First-principles data

GGA-PBE gives HfWMo2N4 [P2/m] a cell volume (8 atoms) of 84.36 Å³.
optPBE-vdW predicts that Ba1 K1 Mo6 S6 [P-6, no. 174] has a cell volume V (14 atoms) of 295.4 Å³.